First-principles data

Nowotny–Juza LiMgAs, hole carriers by r²SCAN + SOC -> maximum power factor divided by relaxation time at room temperature with a Seebeck coefficient magnitude of at least 100 μV/K 11 ×10¹⁰ W/(m K² s)
TlAgI2 (thallium silver iodide) [I4/mcm], hole carriers by r²SCAN + SOC -> peak thermoelectric power factor per relaxation time at room temperature 14 ×10¹⁰ W/(m K² s), peak thermoelectric power factor per relaxation time at 600 K 24 ×10¹⁰ W/(m K² s), peak thermoelectric power factor per relaxation time at 900 K 29 ×10¹⁰ W/(m K² s)
SrErCuS3 [Cmcm], electrons by DFT-HSE06 -> peak thermoelectric power factor per relaxation time at room temperature 3.5 ×10¹⁰ W/(m K² s), peak thermoelectric power factor per relaxation time at 600 K 10 ×10¹⁰ W/(m K² s), peak thermoelectric power factor per relaxation time at 900 K 18 ×10¹⁰ W/(m K² s)
InGeSe [R-3m], CB electrons by r²SCAN + SOC (remark: The undoped crystal's own electrons and holes change the coefficient by 10 μV/K or more up to 10¹⁸ per cm³ at 900 K, and the second set's often at heavier doping and lower temperature too. Those values hang on the gap, and on giving electrons and holes the same relaxation time. r2SCAN usually makes a gap too narrow. HSE06 gives these bands a gap of 0.71 eV) -> peak thermoelectric power factor per relaxation time at room temperature 0.93 ×10¹⁰ W/(m K² s), peak thermoelectric power factor per relaxation time at 600 K 4.2 ×10¹⁰ W/(m K² s), peak thermoelectric power factor per relaxation time at 900 K 14 ×10¹⁰ W/(m K² s)
elpasolite Rb2KHoF6 [Fm-3m], hole carriers by DFT-HSE06 (remark: The holes are so heavy that they may hop rather than move in bands, which the calculation assumes) -> peak thermoelectric power factor per relaxation time at room temperature 41 ×10¹⁰ W/(m K² s), peak thermoelectric power factor per relaxation time at 600 K 39 ×10¹⁰ W/(m K² s), peak thermoelectric power factor per relaxation time at 900 K 34 ×10¹⁰ W/(m K² s)
Li3Ga(BO3)2 [P-1], hole carriers by r²SCAN + SOC (remark: The holes are so heavy that they may hop rather than move in bands, which the calculation assumes) -> peak thermoelectric power factor per relaxation time at room temperature 6.1 ×10¹⁰ W/(m K² s), peak thermoelectric power factor per relaxation time at 600 K 6.5 ×10¹⁰ W/(m K² s), peak thermoelectric power factor per relaxation time at 900 K 6.0 ×10¹⁰ W/(m K² s)
AsSeI [P21/c], CB electrons by r²SCAN + SOC -> peak thermoelectric power factor per relaxation time at room temperature 7.7 ×10¹⁰ W/(m K² s), peak thermoelectric power factor per relaxation time at 600 K 18 ×10¹⁰ W/(m K² s), peak thermoelectric power factor per relaxation time at 900 K 26 ×10¹⁰ W/(m K² s)
ZnInGaTe4 [I-4], holes by HSE06 + SOC -> peak thermoelectric power factor per relaxation time at room temperature 6.0 ×10¹⁰ W/(m K² s), peak thermoelectric power factor per relaxation time at 600 K 19 ×10¹⁰ W/(m K² s), peak thermoelectric power factor per relaxation time at 900 K 35 ×10¹⁰ W/(m K² s)
Cu2ZrTeSe2 [C2/m], hole carriers by HSE06 + SOC -> peak thermoelectric power factor per relaxation time at room temperature 5.6 ×10¹⁰ W/(m K² s), peak thermoelectric power factor per relaxation time at 600 K 11 ×10¹⁰ W/(m K² s), peak thermoelectric power factor per relaxation time at 900 K 16 ×10¹⁰ W/(m K² s)
ErZnAsO [P4/nmm], holes by DFT-HSE06 -> peak thermoelectric power factor per relaxation time at room temperature 40 ×10¹⁰ W/(m K² s), peak thermoelectric power factor per relaxation time at 600 K 87 ×10¹⁰ W/(m K² s), peak thermoelectric power factor per relaxation time at 900 K 120 ×10¹⁰ W/(m K² s)
ZnSbF7 [Imma], hole carriers by r²SCAN + SOC -> peak thermoelectric power factor per relaxation time at room temperature 8.6 ×10¹⁰ W/(m K² s), peak thermoelectric power factor per relaxation time at 600 K 18 ×10¹⁰ W/(m K² s), peak thermoelectric power factor per relaxation time at 900 K 24 ×10¹⁰ W/(m K² s)
LaZnSbO [P4/nmm], CB electrons by r²SCAN + SOC (remark: The undoped crystal's own electrons and holes change the coefficient by 10 μV/K or more up to 10¹⁹ per cm³ at 300 K, up to 10¹⁹ at 600 K and up to 10²⁰ at 900 K, and the second set's often at heavier doping and lower temperature too. Those values hang on the gap, and on giving electrons and holes the same relaxation time. r2SCAN can close a real gap. HSE06 gives these bands a gap of 0.36 eV) -> maximum power factor divided by relaxation time at 600 K with a Seebeck coefficient magnitude of at least 100 μV/K 7.8 ×10¹⁰ W/(m K² s)
YDS [Pnma], hole carriers by HSE06 + SOC -> peak thermoelectric power factor per relaxation time at room temperature 8.4 ×10¹⁰ W/(m K² s), peak thermoelectric power factor per relaxation time at 600 K 12 ×10¹⁰ W/(m K² s), peak thermoelectric power factor per relaxation time at 900 K 12 ×10¹⁰ W/(m K² s)
BiScSe3 [P21/m], holes by r²SCAN + SOC (remark: The undoped crystal's own electrons and holes change the coefficient by 10 μV/K or more up to 10¹⁸ per cm³ at 600 K and up to 10¹⁹ at 900 K, and the second set's often at heavier doping and lower temperature too. Those values hang on the gap, and on giving electrons and holes the same relaxation time. r2SCAN usually makes a gap too narrow. HSE06 gives these bands a gap of 0.84 eV) -> peak thermoelectric power factor per relaxation time at room temperature 5.6 ×10¹⁰ W/(m K² s), peak thermoelectric power factor per relaxation time at 600 K 11 ×10¹⁰ W/(m K² s), peak thermoelectric power factor per relaxation time at 900 K 18 ×10¹⁰ W/(m K² s)
ordered Sc2Se0.5S2.5 [C2/m], hole carriers by r²SCAN + SOC (remark: The undoped crystal's own electrons and holes change the coefficient by 10 μV/K or more up to 10¹⁹ per cm³ at 600 K and up to 10²⁰ at 900 K, and the second set's often at heavier doping and lower temperature too. Those values, of which some even have their sign reversed, hang on the gap, and on giving electrons and holes the same relaxation time. r2SCAN usually makes a gap too narrow. HSE06 gives these bands a gap of 0.95 eV) -> peak thermoelectric power factor per relaxation time at room temperature 9.4 ×10¹⁰ W/(m K² s), peak thermoelectric power factor per relaxation time at 600 K 23 ×10¹⁰ W/(m K² s), peak thermoelectric power factor per relaxation time at 900 K 36 ×10¹⁰ W/(m K² s)
silver aluminum oxide [Pna21], hole carriers by r²SCAN + SOC (remark: The undoped crystal's own electrons and holes change the coefficient by 10 μV/K or more up to 10¹⁸ per cm³ at 900 K, and the second set's often at heavier doping and lower temperature too. Those values hang on the gap, and on giving electrons and holes the same relaxation time. r2SCAN usually makes a gap too narrow. HSE06 gives these bands a gap of 2.35 eV) -> peak thermoelectric power factor per relaxation time at room temperature 11 ×10¹⁰ W/(m K² s), peak thermoelectric power factor per relaxation time at 600 K 17 ×10¹⁰ W/(m K² s), peak thermoelectric power factor per relaxation time at 900 K 17 ×10¹⁰ W/(m K² s)
InMo3Te3 (indium molybdenum telluride) [P63/m], hole carriers by r²SCAN + SOC (remark: The undoped crystal's own electrons and holes change the coefficient by 10 μV/K or more up to 10²⁰ per cm³ at 300 K, up to 10²⁰ at 600 K and up to 10²⁰ at 900 K, and the second set's often at heavier doping and lower temperature too. Those values, of which some even have their sign reversed, hang on the overlap, and on giving electrons and holes the same relaxation time. r2SCAN can close a real gap) -> peak thermoelectric power factor per relaxation time at room temperature 3.1 ×10¹⁰ W/(m K² s), peak thermoelectric power factor per relaxation time at 600 K 0.11 ×10¹⁰ W/(m K² s)
Li3B7O12 [P-1], electrons by r²SCAN + SOC -> peak thermoelectric power factor per relaxation time at room temperature 3.6 ×10¹⁰ W/(m K² s), peak thermoelectric power factor per relaxation time at 600 K 9.6 ×10¹⁰ W/(m K² s), peak thermoelectric power factor per relaxation time at 900 K 16 ×10¹⁰ W/(m K² s)
orthorhombic tin(II) sulfide [Pnma], hole carriers by HSE06 + SOC -> peak thermoelectric power factor per relaxation time at 600 K 18 ×10¹⁰ W/(m K² s), peak thermoelectric power factor per relaxation time at 900 K 30 ×10¹⁰ W/(m K² s)
Th3Sb4 [I-43d], electrons by HSE06 + SOC -> maximum power factor divided by relaxation time at 600 K with a Seebeck coefficient magnitude of at least 100 μV/K 8.7 ×10¹⁰ W/(m K² s), maximum power factor divided by relaxation time at 900 K with a Seebeck coefficient magnitude of at least 100 μV/K 18 ×10¹⁰ W/(m K² s)
titania-II [Pbcn], CB electrons by r²SCAN + SOC -> peak thermoelectric power factor per relaxation time at room temperature 33 ×10¹⁰ W/(m K² s), peak thermoelectric power factor per relaxation time at 600 K 46 ×10¹⁰ W/(m K² s), peak thermoelectric power factor per relaxation time at 900 K 50 ×10¹⁰ W/(m K² s)
LiCa2SiN3 [P21/c], hole carriers by HSE06 + SOC -> peak thermoelectric power factor per relaxation time at room temperature 16 ×10¹⁰ W/(m K² s), peak thermoelectric power factor per relaxation time at 600 K 17 ×10¹⁰ W/(m K² s), peak thermoelectric power factor per relaxation time at 900 K 17 ×10¹⁰ W/(m K² s)
Cs2Te2 (cesium telluride) [Pbam], hole carriers by HSE06 + SOC -> peak thermoelectric power factor per relaxation time at room temperature 7.8 ×10¹⁰ W/(m K² s), peak thermoelectric power factor per relaxation time at 600 K 21 ×10¹⁰ W/(m K² s), peak thermoelectric power factor per relaxation time at 900 K 30 ×10¹⁰ W/(m K² s)
InAl3(BO3)4 [R32], CB electrons by r²SCAN + SOC -> peak thermoelectric power factor per relaxation time at room temperature 3.1 ×10¹⁰ W/(m K² s), peak thermoelectric power factor per relaxation time at 600 K 8.2 ×10¹⁰ W/(m K² s), peak thermoelectric power factor per relaxation time at 900 K 14 ×10¹⁰ W/(m K² s)
Sr6CaHf(BO3)6 [R-3], hole carriers by r²SCAN + SOC (remark: The holes are so heavy that they may hop rather than move in bands, which the calculation assumes) -> peak thermoelectric power factor per relaxation time at room temperature 7.8 ×10¹⁰ W/(m K² s), peak thermoelectric power factor per relaxation time at 600 K 8.0 ×10¹⁰ W/(m K² s), peak thermoelectric power factor per relaxation time at 900 K 7.9 ×10¹⁰ W/(m K² s)
CsAuTe (cesium gold telluride) [Pmma], hole carriers by r²SCAN + SOC -> peak thermoelectric power factor per relaxation time at room temperature 5.0 ×10¹⁰ W/(m K² s), peak thermoelectric power factor per relaxation time at 600 K 12 ×10¹⁰ W/(m K² s), peak thermoelectric power factor per relaxation time at 900 K 20 ×10¹⁰ W/(m K² s)
Bi2TeS2 [R3m], CB electrons by r²SCAN + SOC (remark: The undoped crystal's own electrons and holes change the coefficient by 10 μV/K or more up to 10¹⁹ per cm³ at 600 K and up to 10¹⁹ at 900 K, and the second set's often at heavier doping and lower temperature too. Those values hang on the gap, and on giving electrons and holes the same relaxation time. r2SCAN usually makes a gap too narrow. HSE06 gives these bands a gap of 0.31 eV) -> maximum power factor divided by relaxation time at room temperature with a Seebeck coefficient magnitude of at least 100 μV/K 1.5 ×10¹⁰ W/(m K² s), maximum power factor divided by relaxation time at 600 K with a Seebeck coefficient magnitude of at least 100 μV/K 7.0 ×10¹⁰ W/(m K² s)
tetragonal lead tetroxide, CB electrons by r²SCAN + SOC -> peak thermoelectric power factor per relaxation time at room temperature 2.5 ×10¹⁰ W/(m K² s), peak thermoelectric power factor per relaxation time at 600 K 6.7 ×10¹⁰ W/(m K² s), peak thermoelectric power factor per relaxation time at 900 K 12 ×10¹⁰ W/(m K² s)
C10H18O4Pb [P-1], CB electrons by HSE06 + SOC (remark: The electrons are so heavy that they may hop rather than move in bands, which the calculation assumes) -> peak thermoelectric power factor per relaxation time at room temperature 3.4 ×10¹⁰ W/(m K² s), peak thermoelectric power factor per relaxation time at 600 K 4.3 ×10¹⁰ W/(m K² s), peak thermoelectric power factor per relaxation time at 900 K 4.6 ×10¹⁰ W/(m K² s)
Ca4N2S [Cmcm], hole carriers by HSE06 + SOC -> peak thermoelectric power factor per relaxation time at room temperature 10 ×10¹⁰ W/(m K² s), peak thermoelectric power factor per relaxation time at 600 K 21 ×10¹⁰ W/(m K² s), peak thermoelectric power factor per relaxation time at 900 K 28 ×10¹⁰ W/(m K² s)
Ge2As2Te5 [P-3m1], electrons by r²SCAN + SOC (remark: The undoped crystal's own electrons and holes change the coefficient by 10 μV/K or more up to 10¹⁸ per cm³ at 300 K, up to 10¹⁹ at 600 K and up to 10²⁰ at 900 K, and the second set's often at heavier doping and lower temperature too. Those values, of which some even have their sign reversed, hang on the gap, and on giving electrons and holes the same relaxation time. r2SCAN usually makes a gap too narrow. HSE06 gives these bands a gap of 0.37 eV) -> peak thermoelectric power factor per relaxation time at room temperature 29 ×10¹⁰ W/(m K² s), peak thermoelectric power factor per relaxation time at 600 K 81 ×10¹⁰ W/(m K² s), peak thermoelectric power factor per relaxation time at 900 K 120 ×10¹⁰ W/(m K² s)
Sr2PdTiO6 [I4/m], holes by r²SCAN + SOC (remark: The undoped crystal's own electrons and holes change the coefficient by 10 μV/K or more up to 10¹⁸ per cm³ at 600 K and up to 10¹⁹ at 900 K, and the second set's often at heavier doping and lower temperature too. Those values, of which some even have their sign reversed, hang on the gap, and on giving electrons and holes the same relaxation time. r2SCAN usually makes a gap too narrow. HSE06 gives these bands a gap of 2.27 eV) -> peak thermoelectric power factor per relaxation time at room temperature 24 ×10¹⁰ W/(m K² s), peak thermoelectric power factor per relaxation time at 600 K 50 ×10¹⁰ W/(m K² s), peak thermoelectric power factor per relaxation time at 900 K 66 ×10¹⁰ W/(m K² s)